formula; space group; method; result
TaFe4Co; F-43m; r2SCAN meta-GGA; "site moments (Ta) -0.67 μB; site moments (Fe) 2.38 μB; site moments (Co) 1.93 μB"
Tl2ZrF6; P-3m1; r2SCAN meta-GGA; volume 17.3 Å³ per atom
Sr₂VMoO₆; No. 67; r2SCAN+U; "largest spin moment within a sphere 0.97 μB; best other order less best altermagnet -17 meV per magnetic atom"
Ti₂NbSb; No. 123; r2SCAN meta-GGA; "resistivity from phonons at 300 K (in the basal plane) 31.01 μΩ cm; resistivity from phonons at 300 K (along c) 21.37 μΩ cm; electron-phonon coupling constant λ 0.321; electrons' mean free path at 300 K 5.388 nm"
Ti₃Nb₃Al₁₀; No. 65; GGA-PBEsol; density of states within about 0.4 eV of the Fermi level 0.538 states/eV per atom
Li2AlGaSe4; I-4; HSE06 hybrid DFT; elastic Debye temperature 265.4 K
Co₅B₂P; No. 140; r2SCAN meta-GGA; permittivity at 633 nm (ε2) 20
CaAl₂As₂O₇; No. 155; r2SCAN meta-GGA; "electron Frohlich coupling 3.85; electron polaron binding 251 meV; mean longitudinal polar phonon 62 meV"